1. Mg-Ag-Al compound Mg$_{4}$AgAl [#97]: r2SCAN unit-cell volume (Z = 2) 247.2 Å³
2. spinel MnRh$_{2}$O$_{4}$: r²SCAN+U unit-cell volume (Z = 8) 643.4 Å³
3. SnGe$_{5}$SeTe$_{5}$ [#8]: r2SCAN unit-cell volume 676.5 Å³, number of formula units Z 2, volume per atom 28.19 Å³
4. Ni-Ir compound Ni$_{7}$Ir$_{3}$ [#12]: r2SCAN unit-cell volume (Z = 2) 237.0 Å³
5. ordered W$_{0.75}$Mo$_{0.25}$Si$_{2}$ [#10]: r2SCAN unit-cell volume (12 atoms) 161.0 Å³
6. Mg-Cd-Cu-Ga compound MgCdCu$_{3}$Ga [#186]: PBEsol unit-cell volume 172.5 Å³, number of atoms in the cell 12, volume per atom 14.37 Å³
7. Sr-Cu compound SrCu [#221]: MS-B86bl unit-cell volume 54.38 Å³, number of formula units Z 1
8. europium selenide EuSe$_{2}$ [#140]: B3LYP unit-cell volume 343.0 Å³, number of formula units Z 4, volume per atom 28.58 Å³